crystal & space group & theory & electron effective mass m* [m_0] \\
\hline
Rh2S2BrCl & Cm & r2SCAN+rVV10 & 0.55 \\